DFT results

r²SCAN+rVV10 run on CsHI3 (P-1) finished: hull distance = 37 meV/atom, cohesive energy per atom = 2.22 eV atom⁻¹, density = 4.21 g cm⁻³, DFT+SOC formation energy = -0.717 eV atom⁻¹
DFT-r2SCAN run on Ag2MgScF7 (Imm2) finished: hull distance = 8 meV/atom, cohesive energy per atom = 4.62 eV atom⁻¹, density = 4.59 g cm⁻³
DFT-r2SCAN run on Na2TiWO6 (P4mm) finished: hull distance = 38 meV/atom, cohesive energy per atom = 5.78 eV atom⁻¹, density = 5.33 g cm⁻³, DFT+SOC formation energy = -2.592 eV atom⁻¹
r²SCAN+rVV10 run on NbS2BrCl (P-1) finished: hull distance = 1 meV/atom, cohesive energy per atom = 4.29 eV atom⁻¹, density = 3.91 g cm⁻³